Simulation summary

indium telluride chloride (InTeCl) (space group P2₁/c) by HSE06 hybrid DFT => calculated smallest direct band-gap energy E_g,dir 2.53 eV, calculated band gap in the presence of spin-orbit coupling 2.37 eV, calculated smallest same-k valence-to-conduction gap with SOC 2.37 eV
ScTiPt2Cu2Al2 (space group P-4m2) by r2SCAN meta-GGA => calculated band gap in the presence of spin-orbit coupling 0.00 eV